{"compound": "Ta4Ga2C", "space_group": "Pbam", "method": "r2SCAN meta-GGA", "elongation of the equilibrium shape": 1, "flatness of the equilibrium shape": 1.01, "share of the equilibrium shape on its main form of face [%]": 26.9, "mean surface energy of the equilibrium shape [J/m²]": 2.43, "formation energy of a 5 nm particle [eV per atom]": -0.083, "sphericity of the equilibrium shape": 0.95}
{"compound": "silver manganese aluminum telluride Ag2MnAlTe4", "space_group": "I-4, No. 82", "method": "r²SCAN+rVV10", "bulk modulus [GPa]": 47}
{"compound": "gadolinium gold oxide Gd3AuO6", "space_group": "P-1, No. 2", "system": "T = 600 K", "method": "r2SCAN meta-GGA", "cubic forces at classical thermal displacements percent of harmonic": 22, "four phonon percent of heat carrying phonons scattering": 14, "tunnelling percent of conductivity": 15}
{"compound": "trigonal SnS2 (0001)/orthorhombic PdF4 (110) interface", "method": "r²SCAN+rVV10 with HSE06 band edges", "valence offset (film less substrate) [eV]": 1.19, "conduction offset (film less substrate) [eV]": 0.516}
{"compound": "La3Si6N11", "space_group": "P4bm, No. 100", "system": "p-type conduction", "method": "HSE06 + SOC", "highest power factor over relaxation time (300 K) [×10¹⁰ W/(m K² s)]": 4.9, "highest power factor over relaxation time (600 K) [×10¹⁰ W/(m K² s)]": 10, "highest power factor over relaxation time (900 K) [×10¹⁰ W/(m K² s)]": 13}
{"compound": "SrCaMg2Sn2", "space_group": "P-3m1", "method": "r2SCAN meta-GGA", "energy of formation [eV/atom]": -0.61}
{"compound": "CrZrSbO6", "space_group": "P42nm, No. 102", "method": "r²SCAN + SOC", "magnetic anisotropy constant [MJ/m³]": -0.063, "magnetic anisotropy energy [meV per magnetic atom]": -0.041}
{"compound": "VMoP", "space_group": "Pnma", "method": "r2SCAN meta-GGA", "unscreened plasma energy of free electrons [eV]": 3.78, "least unscreened plasma energy over polarisations [eV]": 3.22, "lowest plasmon [eV]": 22.62, "plasmonic quality −ε1/ε2 at 633 nm": 0.18, "sunlight absorbed by an opaque piece [%]": 35, "daylight through a 10 nm film [%]": 16}